At the r²SCAN+SOC level, electrons in the conduction band of Cu2ZrS3 (C2/m) (remark: The undoped crystal's own electrons and holes change the coefficient by 10 μV/K or more up to 10¹⁸ per cm³ at 600 K and up to 10¹⁹ at 900 K, and the second set's often at heavier doping and lower temperature too. Those values hang on the gap, and on giving electrons and holes the same relaxation time. r2SCAN usually makes a gap too narrow) shows a Seebeck coefficient at 600 K and a carrier concentration of 1e+18 cm⁻³ of -558 μV K⁻¹, a Seebeck coefficient at 600 K and a carrier concentration of 1e+19 cm⁻³ of -398 μV K⁻¹, a Seebeck coefficient at 600 K and a carrier concentration of 1e+20 cm⁻³ of -210 μV K⁻¹ and a Seebeck coefficient at 600 K and a carrier concentration of 1e+21 cm⁻³ of -52 μV K⁻¹.
At the HSE06+SOC level, hole transport in AgCd2GaO4 (I-42m) shows a Seebeck coefficient at 600 K and a carrier concentration of 1e+18 cm⁻³ of 820 μV K⁻¹, a Seebeck coefficient at 600 K and a carrier concentration of 1e+19 cm⁻³ of 622 μV K⁻¹, a Seebeck coefficient at 600 K and a carrier concentration of 1e+20 cm⁻³ of 424 μV K⁻¹ and a Seebeck coefficient at 600 K and a carrier concentration of 1e+21 cm⁻³ of 225 μV K⁻¹.
At the HSE06+SOC level, holes in Cu2InAlSeS3 (P1) shows a Seebeck coefficient at 600 K and a carrier concentration of 1e+18 cm⁻³ of 703 μV K⁻¹, a Seebeck coefficient at 600 K and a carrier concentration of 1e+19 cm⁻³ of 505 μV K⁻¹, a Seebeck coefficient at 600 K and a carrier concentration of 1e+20 cm⁻³ of 314 μV K⁻¹ and a Seebeck coefficient at 600 K and a carrier concentration of 1e+21 cm⁻³ of 149 μV K⁻¹.
According to HSE06+SOC, electrons in the conduction band of Zn2Sn3O8 (C2/m) has a Seebeck coefficient at 600 K and a carrier concentration of 1e+18 cm⁻³ of -411 μV K⁻¹, a Seebeck coefficient at 600 K and a carrier concentration of 1e+19 cm⁻³ of -220 μV K⁻¹ and a Seebeck coefficient at 600 K and a carrier concentration of 1e+20 cm⁻³ of -74 μV K⁻¹.